{"compound": "Al2AsSb", "space_group": "P-4m2", "system": "under 2 GPa", "method": "GGA-PBEsol", "hole eff. mass (directional harmonic avg.) [mₑ]": 0.199}
{"compound": "MgZnSi2N4", "space_group": "P2_1", "system": "uniaxial strain ∥ [100]: +1.6%", "method": "PBE+D3", "remark": "doubtful", "hole eff. mass (directional harmonic avg.) [mₑ]": 1.254}
{"compound": "BAl3P2As2", "space_group": "Pmm2", "method": "PW91", "hole eff. mass (directional harmonic avg.) [mₑ]": 0.287}
{"compound": "rock-salt CaSe", "space_group": "Fm-3m", "system": "+2.25% uniaxial strain along [001], other dimensions held", "method": "GGA-PBE", "hole eff. mass (directional harmonic avg.) [mₑ]": 0.408, "strain energy Es [meV per atom]": 4.032, "applied uniaxial stress (σ > 0 for tension) [GPa]": 2.039}